First-principles data

Compound; Symmetry; Method; Result; experiment
TiO2; #62; r²SCAN; "effective electron mass in the b direction 2.0 m0; me* along c 6.5 m0; electron effective mass me* along the a direction 21 m0"; TiO2 (anatase, I41/amd): electron mass 1 m_e (single crystal), electron mass 1 m_e (approximate)
C17H11IN6; #9; r2SCAN+rVV10; "effective mass of electrons at an angle of 17° to the normal of the (100) plane 5.7 m0; effective electron mass in the b direction 14 m0; electron mass 17° off the c-axis 17 m0"; -
Cs2(NO2)(NO3); #46; r²SCAN; "me* along c 6.3 m0; electron effective mass me* along the a direction 15 m0; effective electron mass in the b direction 22 m0"; -
CsRbAgBi; #11; r2SCAN+rVV10; "effective electron mass in the b direction 0.22 m0; electron mass 15° off the c-axis 0.27 m0; effective mass of electrons at an angle of 15° to the normal of the (100) plane 0.29 m0"; -
NpO3; #140; r²SCAN; "electron effective mass in the ab plane 4.2 m0; me* along c 0.98 m0"; -
Ba2LaAlSe5; #36; r2SCAN+rVV10; "electron effective mass me* along the a direction 0.25 m0; me* along c 0.61 m0; effective electron mass in the b direction 2.1 m0"; -
ZnBrF; P21/c; r2SCAN+rVV10; "electron effective mass along a direction 16° from [10−1] 0.36 m0; electron effective mass along a direction 9° from [101] 0.41 m0; effective electron mass in the b direction 0.49 m0"; -
Pb(OH)Cl; Pnma; r²SCAN; "effective electron mass in the b direction 0.53 m0; electron effective mass me* along the a direction 1.1 m0; me* along c 3.0 m0"; -
C9H12N4O3; P-1; r2SCAN+rVV10; "conduction-band effective mass 14° off the ac-plane normal 8.3 m0; electron mass 14° off the c-axis 15 m0; effective mass of electrons at an angle of 8° to the normal of the (100) plane 30 m0"; -
C4H8N2O3; #14; r2SCAN+rVV10; "effective electron mass in the b direction 1.8 m0; me* along c 2.0 m0; effective electron mass along a* 5.4 m0"; -
Pr3Si2S8Br; #15; r²SCAN; "electron mass 3° off the c-axis 1.4 m0; effective electron mass in the b direction 1.5 m0; effective mass of electrons at an angle of 3° to the normal of the (100) plane 1.9 m0"; -
InHfTaO6; #163; r²SCAN; "electron effective mass in the ab plane 0.78 m0; me* along c 0.99 m0"; -
RbCdPuS3; #11; r2SCAN+rVV10; "effective electron mass in the b direction 3.8 m0; effective mass of electrons at an angle of 17° to the normal of the (100) plane 35 m0"; -
Rb3Cr(OH)6; #167; r2SCAN+U; "electron effective mass in the ab plane 0.58 m0; me* along c 0.49 m0"; -
Rb2YScSe4; #10; r2SCAN+rVV10; "effective electron mass in the b direction 0.56 m0; electron mass 5° off the a-axis 0.74 m0; me* at 5° from the ab-plane normal 1.0 m0"; -
K2NiCl2F2; #12; r2SCAN+U; "effective electron mass in the b direction 2.4 m0; me* along c 8.6 m0"; -